Calculated properties

We ran r2SCAN on intermetallic MgCu₂ (P6₃/mmc) and found that its volume of the unit cell is 168.4 Å³ and its number of atoms in the cell is 12.
We ran PET-OMat-S (machine-learned potential) on Cr4InGa (P4/nmm) and found that its conventional cell volume is 164.7 Å³, its number of atoms in the cell is 12 and its volume per atom is 13.72 Å³.
We ran r2SCAN on ScTi₃N₅ (scandium titanium nitride) (Cmcm) and found that its unit cell volume is 365.4 Å³ and its number of formula units Z is 4.
When cubic perovskite BaNbO₃ is calculated with PET-OMAD-S (machine-learned potential), the conventional cell volume (Z = 1) is 67.90 Å³.
We ran PBEsol on intermetallic CoNi₇ (Fm3̄m) and found that its unit cell volume (Z = 4) is 332.0 Å³.
When intermetallic AuSn (Fm3̄m) is calculated with HISS, the unit cell volume (Z = 4) is 184.0 Å³ and the volume per atom is 23.00 Å³.
We ran r2SCAN on CaMg₅N₄ (calcium magnesium nitride) (P6₃/mmc) and found that its cell volume V (20 atoms) is 274.6 Å³ and its volume per atom is 13.73 Å³.
When Hf₄ZrN₄ (hafnium zirconium nitride) (I4/m) is calculated with PBEsol, the unit cell volume (Z = 2) is 229.5 Å³.
When BaSrBiVO6 (R3) is calculated with LC-ωPBE, the unit-cell volume (hexagonal axes, 30 atoms) is 449.1 Å³ and the volume per atom is 14.97 Å³.
When intermetallic FeNi₃ (I4/mmm) is calculated with r2SCAN, the volume of the unit cell is 86.71 Å³ and the number of atoms in the cell is 8.
When CaZn2 (P63/mmc) is calculated with PBEsol, the unit-cell volume (12 atoms) is 227.8 Å³.
We ran r²SCAN+D4 on germanium arsenide (GeAs) (P3m1) and found that its volume of the unit cell is 91.92 Å³ and its number of atoms in the cell is 4.
We ran r2SCAN on CsLaV₂O₇ (cesium lanthanum vanadium oxide) (P6₃/mmc) and found that its unit cell volume is 486.4 Å³ and its number of formula units Z is 2.
When ordered Mg₀.₁₂₅Zn₀.₈₇₅O (Cm) is calculated with PBEsol, the cell volume (32 atoms) is 379.4 Å³.
We ran r²SCAN+U on Ag₂NiNpO₆ (silver nickel neptunium oxide) (R3̄) and found that its cell volume (hexagonal axes, 30 atoms) is 363.9 Å³.
We ran PBEsol on lanthanum ferrite (LaFeO₃) (R3̄c) and found that its volume of the conventional unit cell (hexagonal axes) is 335.2 Å³, its number of formula units Z is 6 and its volume per atom is 11.17 Å³.
We ran SevenNet-0 (machine-learned potential) on Pd₃Nb₂Se₈ (palladium niobium selenide) (Pbam) and found that its unit-cell volume is 639.7 Å³ and its number of atoms in the cell is 26.
We ran HISS+SOC on intermetallic Ca₅Ga₄Pb (P4/mmm) and found that its volume of the unit cell is 258.8 Å³, its number of atoms in the cell is 10 and its volume per atom is 25.88 Å³.
When BeCdHg₂Te₄ (beryllium cadmium mercury telluride) (I4̄) is calculated with GAM, the unit cell volume is 552.9 Å³, the number of formula units Z is 2 and the volume per atom is 34.56 Å³.
When CaAgZnGe₂ (calcium silver zinc germanide) (I4̄m2) is calculated with r2SCAN, the unit cell volume (Z = 2) is 197.4 Å³.
When TiTeSe (P2₁/m) is calculated with r²SCAN+D4, the unit-cell volume is 153.5 Å³ and the number of atoms in the cell is 6.
We ran r2SCAN on Rh₂SbTe₃ (Pc) and found that its unit cell volume (Z = 2) is 271.4 Å³.
We ran r²SCAN+SOC on cubic lithium iodide and found that its volume of the conventional unit cell (Z = 4) is 218.2 Å³.
We ran r2SCAN on Ca5O4S (R-3m) and found that its volume of the unit cell (hexagonal axes, 30 atoms) is 461.7 Å³.